First-principles data

Calculations on the Fm-3m NbN (100)/R-3c Al₂O₃ (01-12) interface with r2SCAN+rVV10 yield a minimum atom–atom distance between film and substrate of 2.09 angstrom and a potential step due to the interface dipole of -0.56 eV. With r2SCAN+rVV10, we obtain for a (023)-oriented surface of WTe₅ (space group Cmcm, orthorhombic) a surface energy per unit area of 0.19 J m-2. With r2SCAN, we obtain for RbTlMgF₄ (space group I4mm, tetragonal) (at 300 K) a 50% thermal conductivity accumulation frequency of 75 cm^-1 and a 90% thermal conductivity accumulation frequency of 338 cm^-1. Calculations on Co₂IrPt (space group R-3m, rhombohedral) with r2SCAN yield a formation energy of 0.00 eV atom⁻¹.